* N₃W₂Zr (R32, rhombohedral): HSE06 hybrid DFT density of states within about 0.4 eV of the Fermi level 0.311 states/eV per atom